DFT results

According to r2SCAN, monoclinic La2W2O9 [P2_1/c, #14] has a M_tot per f.u. of 0.00 μ_B.

According to r2SCAN, tetragonal La3Au5Si2 [P4/mmm, #123] (remark: the magnetic order is undecided) has a M_tot per f.u. of 1.07 μ_B.

According to PBE, monoclinic Y4B3C13 [Pm, #6] has a M_tot per f.u. of 0.00 μ_B.

At the r2SCAN level, orthorhombic NbPSe [Immm, #71] shows a M_tot per f.u. of 0.00 μ_B.